Simulation summary

| Crystal | Symmetry | System | Method | Remark | Result |
|---|---|---|---|---|---|
| K₂CP₂ | C2/m, no. 12 | - | r2SCAN | doubtful | direction-averaged hole mass mh (harmonic mean) 1.507 m0 |
| tetragonal calcium molybdate (101)/tetragonal Ca₄Sb₂O(001) interface | - | - | r²SCAN+rVV10 | - | ideal work of separation (W_sep) 0.806 J m⁻²; shortest interatomic distance across the interface 2.33 Å; interface dipole -1.75 eV |
| Bi₃SbSe₃ | P2₁/m, no. 11 | - | r²SCAN+rVV10 | - | energy above hull (E_hull) 80 meV/atom; cohesive energy Ec 2.89 eV/atom; volumetric mass density 7.31 g cm⁻³; ΔEf with SOC -0.153 eV/atom |
| cubic aluminum(111) on rhombohedral zinc silicate (21-31), fit 3 | - | - | r²SCAN+rVV10 with HSE06 band edges | this method failed a lab check: a barrier's change between two metals on one substrate | Schottky barrier height for electrons 0.818 eV; Schottky barrier height for holes 4.03 eV |
| InAl2B28 | P1 | - | r2SCAN | - | 45 component of the elastic stiffness tensor in Voigt notation 9.2 GPa; 46 component of the elastic stiffness tensor in Voigt notation -10.4 GPa; 56 component of the elastic stiffness tensor in Voigt notation -9.6 GPa |
| TlBaPS4 | P21/m | - | r²SCAN+rVV10 | - | 11 component of the elastic stiffness tensor in Voigt notation 41.1 GPa; 12 component of the elastic stiffness tensor in Voigt notation 10.0 GPa; 13 component of the elastic stiffness tensor in Voigt notation 13.1 GPa; 22 component of the elastic stiffness tensor in Voigt notation 61.6 GPa; 23 component of the elastic stiffness tensor in Voigt notation 12.9 GPa; 33 component of the elastic stiffness tensor in Voigt notation 30.7 GPa |
| TiTa2Nb | F-43m | - | r2SCAN | - | volume per atom 17.9 A^3/atom |
| CsK₂OBr | P4/mmm, no. 123 | - | GAM | - | modulus of rigidity (Hill average) 10.42 GPa; Hill-averaged Young's modulus 26.01 GPa; elastic stiffness coefficient c11 37.79 GPa; elastic stiffness coefficient c12 12.30 GPa; elastic stiffness coefficient c13 6.51 GPa |
| amorphous Y2O3 | - | O vacancy | HSE06 | this method missed its lab check; a learned potential made the glass; only 2 of 6 sites gave a value | 1σ site-to-site variation in the vertical trap level above EV, charge state change -1 to -2 0.01 eV |
| Ba-Pt-Ag-Zn compound Ba₂PtAgZn | P2₁/m, no. 11 | - | r2SCAN | - | lightness (L*) 73; CIELAB red-green coordinate a* 1; CIELAB b* 2; chroma C* 3 |
| gallium aluminum telluride Ga₂AlTe₃ | C2/m, no. 12 | - | r²SCAN with spin-orbit coupling | - | r2SCAN+SOC band gap 1.24 eV |
| MnCrVSe4 | Cm | - | r2SCAN | - | square root of the per-axis mean-square displacement (MSD) of Mn at 0 K 0.048 Å; square root of the per-axis mean-square displacement (MSD) of Cr at 0 K 0.044 Å; square root of the per-axis mean-square displacement (MSD) of V at 0 K 0.046 Å; square root of the per-axis mean-square displacement (MSD) of Se at 0 K 0.042 Å |